QSGW with the vertex run on orthorhombic Ba1 O6 Te2 in Cmcm, No. 63 finished: vertex-corrected QSGW band gap = 4.47 eV, vertex-corrected QSGW direct band gap = 5.13 eV
QSGW with the vertex run on tetragonal Be2 N2 Sr1 in I4/mcm, No. 140 finished: vertex-corrected QSGW band gap = 4.05 eV, vertex-corrected QSGW direct band gap = 4.21 eV